Calculated properties

Formula  Space group  Functional  Remark  Result
YThBi4  P4mm  r2SCAN+rVV10  -  total spin moment 0.00 μB/formula unit
CoAg2  Fm-3m  optB86b-vdW  another spin order may be lower  net magnetic moment per f.u. 1.73 μ_B
NiAuCo3In  P-6m2  DFT (PBEsol)  another spin order may be lower  magnetic moment per formula unit 4.97 μB
Tl2NiGeO6  P21/c  r2SCAN+U  -  net moment 0.00 μB/formula unit
Ca2Fe2Cu  Immm  PBEsol+SOC  not the ground state  magnetic moment 4.24 μB per formula unit
Ba3Hf2O7  I4/mmm  r2SCAN0  -  net moment per formula unit 0.00 μB
CrCO3  C2/c  r2SCAN+U  -  magnetic moment per formula unit 0.00 μB
cochromite (CoCr2O4)  -  LAK  -  total magnetic moment 3.00 μB per formula unit
Ti3O4  I41/a  r2SCAN+U  -  total spin moment per formula unit 0.00 μB
Na2V2Br5Cl  Amm2  BLYP+U  not the ground state  net magnetic moment 6.0 μB/formula unit
BaNb2O3N2  C2/m  r2SCAN+rVV10  -  net moment per formula unit 0.00 μB
CsK4Br5  Immm  DFT (r2SCAN)  -  net magnetic moment 0.00 μB per formula unit
L12 Fe3Ga  Pm-3m  DFT (PBE)  -  net magnetic moment 7.05 μB/formula unit
Mn7O12  Im-3  r2SCAN+U  -  total spin moment 25.00 μB per formula unit
Fe2Cr3O8  R3m  optB88-vdW  another spin order may be lower  total magnetic moment 5.14 μB/formula unit
OsCl2F6  R-3  HSE12  another spin order may be lower  magnetic moment per formula unit 2.00 μB
ThS2  P-62m  DFT (r2SCAN)  -  magnetic moment 0.00 μB per formula unit
MgZn2P2  P-3m1  DFT (r2SCAN)  -  magnetic moment per formula unit 0.00 μB
Cs3CdH5  I4/mcm  DFT (r2SCAN)  -  total magnetic moment per formula unit 0.00 μB
HgBrCl  Pnma  r2SCAN+rVV10  -  magnetic moment 0.00 μB/formula unit
Cu2SnBr6  C2/m  HSEsol  -  total magnetic moment 0.00 μB/formula unit
Sm2Sb3Te  P4mm  DFT (r2SCAN)  4f moments left out  total magnetic moment per formula unit 0.00 μB
Ta4Si  Pbcm  DFT (r2SCAN)  -  total magnetic moment 0.00 μB/formula unit
NbCu7  Fm-3m  vdW-DF2  doubtful: the run may have ended in a false, metastable or unconverged electronic or spin state  net moment 0.00 μB/formula unit
Cu2FeAlO4  P-31m  hybrid DFT (HSE06)  doubtful: the run may have ended in a false, metastable or unconverged electronic or spin state; another spin order may be lower  magnetic moment per formula unit 3.66 μB
FePt2Ni  P4/mmm  DFT (PBEsol)  -  total spin moment 4.00 μB per formula unit
MnPtNi2  R-3m  DFT (PBEsol)  not the ground state  magnetic moment 4.10 μB per formula unit
Ti2FeIn2  I4/mmm  DFT (r2SCAN)  -  total magnetic moment 0.00 μB per formula unit
MoRe16OsAs42  Cm  r2SCAN+rVV10  -  magnetic moment 0.00 μB per formula unit
Ac2ScVO6  P21/c  r2SCAN+U  -  total magnetic moment 0.00 μB per formula unit
Cs2O  Pnma  DFT (PBE)  -  total magnetic moment 0.00 μB per formula unit
Lu2YFe3Al3  R-3m  DFT (r2SCAN)  -  total magnetic moment 0.00 μB per formula unit